Calculated properties

Task: estimate the r²SCAN result for ScPdIn$_5$ [#123].
Answer: unscreened free-electron (Drude) plasma energy 5.40 eV, lowest principal unscreened plasma frequency 3.92 eV, lowest plasmon excitation energy 11.85 eV, negative of the ratio of the real to the imaginary part of the permittivity at 633 nm 0.32, percentage of solar radiation absorbed by an opaque slab 34 % and VLT (10 nm film) 17 %

Task: estimate the r²SCAN result for ScPdCu$_4$ [#216].
Answer: unscreened free-electron (Drude) plasma energy 4.86 eV, lowest plasmon excitation energy 8.75 eV, negative of the ratio of the real to the imaginary part of the permittivity at 633 nm 0.15, percentage of solar radiation absorbed by an opaque slab 38 %, VLT (10 nm film) 25 % and avg. Im ε$_{inter}$ for λ from 800 to 2500 nm 39

Q: What does r²SCAN give for Ca$_3$Pd$_3$Sn [#63]?
A: The unscreened free-electron (Drude) plasma energy is 3.36 eV, the lowest principal unscreened plasma frequency is 2.36 eV, the lowest plasmon excitation energy is 10.92 eV, the negative of the ratio of the real to the imaginary part of the permittivity at 633 nm is 0.65, the percentage of solar radiation absorbed by an opaque slab is 38 % and the VLT (10 nm film) is 43 %.

Task: estimate the r²SCAN result for BiO2 [I4/m].
Answer: unscreened free-electron (Drude) plasma energy 1.98 eV, lowest principal unscreened plasma frequency 1.39 eV, lowest plasmon excitation energy 1.33 eV, transparency window width above the plasmon energy 0.82 eV, percentage of solar radiation absorbed by an opaque slab 74 % and VLT (10 nm film) 84 %

Q: What does r²SCAN give for Nb$_6$MnIn [#200]?
A: The unscreened free-electron (Drude) plasma energy is 3.05 eV, the lowest plasmon excitation energy is 19.08 eV, the negative of the ratio of the real to the imaginary part of the permittivity at 633 nm is 0.26, the percentage of solar radiation absorbed by an opaque slab is 34 %, the VLT (10 nm film) is 16 % and the avg. Im ε$_{inter}$ for λ from 800 to 2500 nm is 70.

Q: What does r²SCAN give for TmWC2 [Pnma]?
A: The unscreened free-electron (Drude) plasma energy is 3.37 eV, the lowest principal unscreened plasma frequency is 2.55 eV, the percentage of solar radiation absorbed by an opaque slab is 50 %, the VLT (10 nm film) is 26 % and the avg. Im ε$_{inter}$ for λ from 800 to 2500 nm is 25.

Q: What does r²SCAN give for BaCa$_2$Ag$_2$ [#36]?
A: The unscreened free-electron (Drude) plasma energy is 2.51 eV, the lowest principal unscreened plasma frequency is 2.28 eV, the lowest plasmon excitation energy is 8.33 eV, the negative of the ratio of the real to the imaginary part of the permittivity at 633 nm is 1.7, the percentage of solar radiation absorbed by an opaque slab is 32 % and the VLT (10 nm film) is 57 %.

Q: What does r²SCAN give for ScPt$_6$Sb [#123]?
A: The unscreened free-electron (Drude) plasma energy is 2.58 eV, the lowest principal unscreened plasma frequency is 2.47 eV, the lowest plasmon excitation energy is 12.96 eV, the percentage of solar radiation absorbed by an opaque slab is 43 %, the VLT (10 nm film) is 13 % and the spectral width of the hyperbolic regime is 0.00 eV.

Task: estimate the r²SCAN result for CaScTiIr$_2$ [#119].
Answer: unscreened free-electron (Drude) plasma energy 3.61 eV, lowest principal unscreened plasma frequency 2.98 eV, lowest plasmon excitation energy 11.38 eV, percentage of solar radiation absorbed by an opaque slab 50 %, VLT (10 nm film) 28 % and spectral width of the hyperbolic regime 0.00 eV

Q: What does r²SCAN give for Hf3Fe2In3 [P-62m]?
A: The unscreened free-electron (Drude) plasma energy is 3.24 eV, the lowest principal unscreened plasma frequency is 2.38 eV, the lowest plasmon excitation energy is 14.55 eV, the percentage of solar radiation absorbed by an opaque slab is 44 %, the VLT (10 nm film) is 25 % and the spectral width of the hyperbolic regime is 0.00 eV.

Q: What does r²SCAN give for ErCuAs2 [P4/nmm]?
A: The unscreened free-electron (Drude) plasma energy is 5.40 eV, the lowest principal unscreened plasma frequency is 1.29 eV, the lowest plasmon excitation energy is 17.38 eV, the percentage of solar radiation absorbed by an opaque slab is 46 %, the VLT (10 nm film) is 37 % and the spectral width of the hyperbolic regime is 0.96 eV.

Q: What does r²SCAN give for Ba$_2$InSn$_6$ [#164]?
A: The unscreened free-electron (Drude) plasma energy is 4.48 eV, the lowest principal unscreened plasma frequency is 2.65 eV, the lowest plasmon excitation energy is 11.33 eV, the negative of the ratio of the real to the imaginary part of the permittivity at 633 nm is 0.17, the percentage of solar radiation absorbed by an opaque slab is 36 % and the VLT (10 nm film) is 22 %.

Q: What does r²SCAN give for LuU$_4$O$_4$S$_5$ [#139]?
A: The unscreened free-electron (Drude) plasma energy is 1.45 eV, the lowest principal unscreened plasma frequency is 0.14 eV, the lowest plasmon excitation energy is 17.32 eV, the percentage of solar radiation absorbed by an opaque slab is 78 %, the VLT (10 nm film) is 78 % and the spectral width of the hyperbolic regime is 0.08 eV.

Task: estimate the r²SCAN result for Nb4Rh5Ga [Pmmm].
Answer: unscreened free-electron (Drude) plasma energy 5.61 eV, lowest principal unscreened plasma frequency 3.80 eV, lowest plasmon excitation energy 12.68 eV, negative of the ratio of the real to the imaginary part of the permittivity at 633 nm 0.05, percentage of solar radiation absorbed by an opaque slab 35 % and VLT (10 nm film) 15 %

Q: What does r²SCAN give for Ta$_6$NbPd [#65]?
A: The unscreened free-electron (Drude) plasma energy is 4.57 eV, the lowest principal unscreened plasma frequency is 3.72 eV, the lowest plasmon excitation energy is 22.13 eV, the negative of the ratio of the real to the imaginary part of the permittivity at 633 nm is 0.53, the percentage of solar radiation absorbed by an opaque slab is 31 % and the VLT (10 nm film) is 20 %.

Q: What does r²SCAN give for Ti$_3$Si [#59]?
A: The unscreened free-electron (Drude) plasma energy is 2.63 eV, the lowest principal unscreened plasma frequency is 2.46 eV, the lowest plasmon excitation energy is 17.74 eV, the percentage of solar radiation absorbed by an opaque slab is 42 %, the VLT (10 nm film) is 20 % and the spectral width of the hyperbolic regime is 0.00 eV.

Q: What does r²SCAN give for Sr$_2$CuAu$_4$Sn$_3$ [#115]?
A: The unscreened free-electron (Drude) plasma energy is 4.55 eV, the lowest principal unscreened plasma frequency is 3.55 eV, the lowest plasmon excitation energy is 11.25 eV, the negative of the ratio of the real to the imaginary part of the permittivity at 633 nm is 0.12, the percentage of solar radiation absorbed by an opaque slab is 39 % and the VLT (10 nm film) is 22 %.

Task: estimate the r²SCAN result for TiTaW$_6$ [#123].
Answer: unscreened free-electron (Drude) plasma energy 6.91 eV, lowest plasmon excitation energy 15.47 eV, negative of the ratio of the real to the imaginary part of the permittivity at 633 nm 0.10, percentage of solar radiation absorbed by an opaque slab 36 %, VLT (10 nm film) 21 % and spectral width of the hyperbolic regime 0.00 eV

Task: estimate the r²SCAN result for TaNb$_2$Pd [#99].
Answer: unscreened free-electron (Drude) plasma energy 5.10 eV, lowest principal unscreened plasma frequency 4.97 eV, lowest plasmon excitation energy 13.19 eV, negative of the ratio of the real to the imaginary part of the permittivity at 633 nm 0.24, percentage of solar radiation absorbed by an opaque slab 34 % and VLT (10 nm film) 15 %

Q: What does r2SCAN+rVV10 give for LaSnSe [#139]?
A: The unscreened free-electron (Drude) plasma energy is 4.75 eV, the lowest principal unscreened plasma frequency is 1.29 eV, the lowest plasmon excitation energy is 13.80 eV, the percentage of solar radiation absorbed by an opaque slab is 51 %, the VLT (10 nm film) is 51 % and the spectral width of the hyperbolic regime is 0.59 eV.

Task: estimate the r²SCAN result for YHfAl [#129].
Answer: unscreened free-electron (Drude) plasma energy 2.71 eV, lowest principal unscreened plasma frequency 2.31 eV, lowest plasmon excitation energy 14.05 eV, negative of the ratio of the real to the imaginary part of the permittivity at 633 nm 0.44, percentage of solar radiation absorbed by an opaque slab 43 % and VLT (10 nm film) 36 %

Q: What does r²SCAN give for PdPt$_2$In$_2$ [#15]?
A: The unscreened free-electron (Drude) plasma energy is 5.02 eV, the lowest principal unscreened plasma frequency is 4.19 eV, the negative of the ratio of the real to the imaginary part of the permittivity at 633 nm is 0.42, the percentage of solar radiation absorbed by an opaque slab is 37 %, the VLT (10 nm film) is 33 % and the spectral width of the hyperbolic regime is 0.00 eV.

Task: estimate the r²SCAN result for Ta2Nb5Mo4 [C2/m].
Answer: unscreened free-electron (Drude) plasma energy 6.63 eV, lowest principal unscreened plasma frequency 5.77 eV, lowest plasmon excitation energy 10.85 eV, negative of the ratio of the real to the imaginary part of the permittivity at 633 nm 0.13, percentage of solar radiation absorbed by an opaque slab 33 % and VLT (10 nm film) 17 %

Q: What does r²SCAN give for Y$_4$IrAl [#216]?
A: The unscreened free-electron (Drude) plasma energy is 1.25 eV, the lowest plasmon excitation energy is 12.61 eV, the percentage of solar radiation absorbed by an opaque slab is 43 %, the VLT (10 nm film) is 23 % and the avg. Im ε$_{inter}$ for λ from 800 to 2500 nm is 42.